DFT results

When tetragonal LaCo4Si4 in I4/m is calculated with DFT (PBE), the cell volume V (Z = 2) is 259.0 Å³.
When monoclinic Sn4PbSeTe4 in Cm is calculated with PET-OMat-S (machine-learned potential), the volume of the conventional unit cell (20 atoms) is 653.3 Å³.
We ran r²SCAN+D3(BJ)-ATM on triclinic Zn2Cd4S5Se in P1 and found that its unit-cell volume is 282.1 Å³ and its number of formula units Z is 1.
We ran HSEsol on triclinic Cu11Hg6ZnSn5BTe24 in P1 and found that its volume of the unit cell is 1375 Å³ and its number of atoms in the cell is 48.
We ran MACE-MPA-0 (machine-learned potential) on orthorhombic Au2Cu3NiIn2 in Amm2 and found that its unit-cell volume is 254.3 Å³ and its number of formula units Z is 2.
We ran r2SCAN meta-GGA on cubic perovskite BaNbO3 in Pm-3m and found that its unit-cell volume (5 atoms) is 68.88 Å³.
When cubic PuP2H8Cl6 in Fm-3m is calculated with r²SCAN+rVV10, the unit cell volume is 1208 Å³, the number of formula units Z is 4 and the volume per atom is 17.76 Å³.
We ran r²SCAN+SOC on tetragonal LaAgBi2 in P4/nmm and found that its cell volume V (Z = 2) is 228.6 Å³.
We ran PET-MAD-S 1.6 (machine-learned potential) on hexagonal Li2Pd in P6/mmm and found that its conventional cell volume is 40.93 Å³ and its number of atoms in the cell is 3.
When cubic LiAg2Al in Fm-3m is calculated with r2SCAN meta-GGA, the volume of the unit cell is 248.1 Å³, the number of atoms in the cell is 16 and the volume per atom is 15.51 Å³.
We ran r2SCAN meta-GGA on hexagonal Mg4Ru2GeSi in P-6m2 and found that its unit cell volume (8 atoms) is 137.1 Å³.
When triclinic MgCdZnTe3 in P1 is calculated with MACE-MPA-0+D3(BJ) (machine-learned potential), the unit cell volume is 386.1 Å³, the number of atoms in the cell is 12 and the volume per atom is 32.17 Å³.
We ran r2SCAN meta-GGA on PtSi3 in Im-3 and found that its cell volume V is 582.1 Å³ and its number of atoms in the cell is 32.
We ran GAM on monoclinic WAlO4 in C2/m and found that its cell volume (24 atoms) is 244.8 Å³.
We ran CHGNet 0.3.0 (machine-learned potential) on CrSi2-type NbGe2 and found that its volume of the conventional unit cell is 148.8 Å³, its number of atoms in the cell is 9 and its volume per atom is 16.54 Å³.
We ran r2SCAN meta-GGA on orthorhombic La6Ag5Zn in Immm and found that its unit cell volume is 662.4 Å³, its number of atoms in the cell is 24 and its volume per atom is 27.60 Å³.